Computed values

Calculations on HgZn6Te7 (I-4m2) with DFT (r2SCAN) yield a unit-cell volume of 826.4 Å³ and a number of atoms in the cell of 28.

Calculations on TaPt6Ga (P4/mmm) with MACE-MPA-0 (machine-learned potential) yield a unit-cell volume of 124.7 Å³ and a number of atoms in the cell of 8.

With DFT (r2SCAN), we obtain for BaZn2(AsO4)2 (R-3) a unit-cell volume (hexagonal axes, 39 atoms) of 511.3 Å³ and a volume per atom of 13.11 Å³.

With r2SCAN+rVV10, we obtain for Pr4Pt16B3 (Pmm2) a unit-cell volume of 388.2 Å³ and a number of atoms in the cell of 23.

Calculations on LaY (R-3m) with DFT (PBEsol) yield a unit-cell volume (hexagonal axes, Z = 3) of 193.8 Å³ and a volume per atom of 32.30 Å³.

With r2SCAN+rVV10, we obtain for Ag2ZnTeI2 (Imm2) a unit-cell volume (Z = 6) of 1153 Å³ and a volume per atom of 32.02 Å³.

With DFT (r2SCAN), we obtain for CdPbP2 (I-42d) a unit-cell volume of 433.1 Å³ and a number of atoms in the cell of 16.

With DFT (r2SCAN), we obtain for RaAgAuGeS4 (P21) a unit-cell volume (Z = 2) of 409.9 Å³ and a volume per atom of 25.62 Å³.